Simulation summary

Crystal	Symmetry	Method	Electronic density of states at the Fermi level N(E_F) [per eV per atom]
Ga₃Pd₁₂W	No. 123	DFT-r2SCAN	0.48
TaNi2Pd	I4/mmm	DFT-r2SCAN	0.35
CrMn2	P-3m1	DFT-r2SCAN	0.68
Fe₂GeMn₂SiV₂	No. 115	DFT-r2SCAN	0.062
HfCrSi	P4/nmm	DFT-r2SCAN	0.41
As₄Pd	No. 14	DFT-r2SCAN	0.35
Ti4MnGa3	Pmm2	DFT-r2SCAN	0.66
CaZn₂	No. 227	DFT-r2SCAN	0.51
Cu₅La₂Ni₅	No. 47	DFT-r2SCAN	0.53
BiSi₂Te₃Y₆	No. 12	r2SCAN+rVV10	0.21
Ir₂Ni	No. 12	DFT-r2SCAN	1.23
NbSnSb	Fddd	DFT-r2SCAN	0.37